Computed values

Ce on Ca's site in SrCa3Hf4O12 [Pm] (site 1b at 0.98 0.5 0.91, in the growth that favours it most) was studied in r2SCAN with HSE06 band edges, where its defect formation energy at mid-gap equals -1.71 eV.

Within r2SCAN with HSE06 band edges, a V_O center in N8O6P6Sr3 [P-3] (in equilibrium with the competing phases the host would decompose into) (remark: further charges may be stable) is found to have a defect formation energy at mid-gap of 1.10 eV.

Within r2SCAN+rVV10 with HSE06 band edges, a La_Th center in thorium chloride [I4_1/amd] (at the allowed chemical potentials that minimize its formation energy) (remark: further charges may be stable) is found to have a defect formation energy at mid-gap of 0.16 eV.

A V_Te center in Ag2SiTe4Zn [I-4] (at the allowed chemical potentials that minimize its formation energy) was studied in r2SCAN+rVV10 with HSE06 band edges (remark: further charges may be stable), where its defect formation energy at mid-gap equals 2.10 eV.

Within r2SCAN+rVV10 with HSE06 band edges, a Sn_i center in MgSb2Sn [I-42d] (at the allowed chemical potentials that minimize its formation energy) (remark: further charges may be stable) is found to have a defect formation energy at mid-gap of 1.88 eV.

Within r2SCAN+rVV10 with HSE06 band edges, a V_Ag center in AgAlTe4Zn2 [I-42m] (at the allowed chemical potentials that minimize its formation energy) is found to have a defect formation energy at mid-gap of -0.12 eV.

Within r2SCAN with HSE06 band edges, a V_Pd center in half-Heusler BiDyPd (at the allowed chemical potentials that minimize its formation energy) is found to have a defect formation energy at mid-gap of 0.47 eV.

Within r2SCAN with HSE06 band edges, a Sb_Te center in Ba3O9Te2 [P6_3/mmc] (at the allowed chemical potentials that minimize its formation energy) is found to have a defect formation energy at mid-gap of 0.88 eV.

Within r2SCAN+rVV10 with HSE06 band edges, a V_Sn center in chalcopyrite cadmium tin diarsenide (at the allowed chemical potentials that minimize its formation energy) is found to have a defect formation energy at mid-gap of 1.61 eV.

Within r2SCAN with HSE06 band edges, a N_i center in CCl2N2Sr2 [C2/m] (at the allowed chemical potentials that minimize its formation energy) is found to have a defect formation energy at mid-gap of 4.18 eV.

Within r2SCAN with HSE06 band edges, a Cu_La center in CuLaSTe [P2_1/c] (at the allowed chemical potentials that minimize its formation energy) (remark: further charges may be stable) is found to have a defect formation energy at mid-gap of 1.05 eV.

Mg vacancy in MgTi2O2(PO4)2 [P21/c] (in the growth that favours it most) was studied in r2SCAN with HSE06 band edges, where its defect formation energy at mid-gap equals 1.82 eV.